Computed values

[r2SCAN+rVV10] MgTiTe [P3m1, #156] (remark: the magnetic order is undecided): max. atomic moment = 0.99 μB, net magnetization = 0.08 T, absolute value of the spin polarization at E_F = 26 %
[r2SCAN meta-GGA] Sr₃V₂MoGe₃ [Pmmm, #47]: max. atomic moment = 0.83 μB, net magnetization = 0.01 T, absolute value of the spin polarization at E_F = 2 %, magnetic energy difference ΔE = E_other − E_FM (lowest-energy other order) = -13 meV per magnetic atom
[r2SCAN meta-GGA] Ba₅C₂F₂ [C2/m, #12]: max. atomic moment = 0.05 μB, net magnetization = 0.02 T, absolute value of the spin polarization at E_F = 16 %
[r2SCAN+U] LiTl₂MoF₆ [Fm3̄m, #225] (remark: the magnetic order is undecided): max. atomic moment = 1.76 μB, net magnetization = 0.24 T, magnetic energy difference ΔE = E_other − E_FM (lowest-energy other order) = 0.0 meV per magnetic atom
[r2SCAN+rVV10] CeRhIn4Sb [P4/mmm]: max. atomic moment = 0.95 μB, net magnetization = 0.00 T, absolute value of the spin polarization at E_F = 0.00 %, magnetic energy difference ΔE = E_other − E_FM (lowest-energy other order) = -16 meV per magnetic atom
[r2SCAN meta-GGA] Cr₂Ge [P3̄m1, #164]: max. atomic moment = 3.23 μB, net magnetization = 0.00 T, absolute value of the spin polarization at E_F = 0.00 %, magnetic energy difference ΔE = E_other − E_FM (lowest-energy other order) = -425.8 meV per magnetic atom
[r2SCAN meta-GGA] Sc₂Si [I4/mcm, #140]: max. atomic moment = 0.44 μB, net magnetization = 0.35 T, absolute value of the spin polarization at E_F = 5 %, magnetic energy difference ΔE = E_other − E_FM (lowest-energy other order) = 10.7 meV per magnetic atom
[r2SCAN+U] CuNiO₂ [Cmme, #67]: max. atomic moment = 1.68 μB, net magnetization = 0.00 T, magnetic energy difference ΔE = E_other − E_FM (lowest-energy other order) = -86 meV per magnetic atom
[r2SCAN+U] MnAlBO₅ [Pnnm, #58]: max. atomic moment = 2.51 μB, net magnetization = 0.00 T, magnetic energy difference ΔE = E_other − E_FM (lowest-energy other order) = -6 meV per magnetic atom
[r2SCAN+U] Bi₃V₁₆O₃₂ [P1, #1] (remark: the magnetic order is undecided): max. atomic moment = 1.39 μB, net magnetization = 0.46 T, magnetic energy difference ΔE = E_other − E_FM (lowest-energy other order) = 1 meV per magnetic atom
[r2SCAN meta-GGA] Y₁₁Mg₉Ni₄ [Cmmm, #65] (remark: the magnetic order is undecided): max. atomic moment = 0.17 μB, net magnetization = 0.02 T, absolute value of the spin polarization at E_F = 2 %, magnetic energy difference ΔE = E_other − E_FM (lowest-energy other order) = 0.0 meV per magnetic atom
[r2SCAN meta-GGA] Y₁₂Co₆Ga [Im3̄, #204]: max. atomic moment = 1.02 μB, net magnetization = 0.03 T, absolute value of the spin polarization at E_F = 43 %, magnetic energy difference ΔE = E_other − E_FM (lowest-energy other order) = 14 meV per magnetic atom
[r2SCAN meta-GGA] CrRuB8 [P21212]: max. atomic moment = 0.86 μB, net magnetization = 0.00 T, absolute value of the spin polarization at E_F = 0.00 %, magnetic energy difference ΔE = E_other − E_FM (lowest-energy other order) = -11 meV per magnetic atom
[r2SCAN+U] Fe₃In₂O₆ [P1̄, #2]: max. atomic moment = 3.40 μB, net magnetization = 0.00 T, magnetic energy difference ΔE = E_other − E_FM (lowest-energy other order) = -14 meV per magnetic atom
[r2SCAN+rVV10] CuPd₂F₆ [P2₁/c, #14]: max. atomic moment = 1.32 μB, net magnetization = 0.00 T, magnetic energy difference ΔE = E_other − E_FM (lowest-energy other order) = -64 meV per magnetic atom
[r2SCAN meta-GGA] Ba₂PdMoTe₄ [P4₂/mcm, #132]: max. atomic moment = 1.51 μB, net magnetization = 0.09 T, absolute value of the spin polarization at E_F = 68 %, magnetic energy difference ΔE = E_other − E_FM (lowest-energy other order) = 24 meV per magnetic atom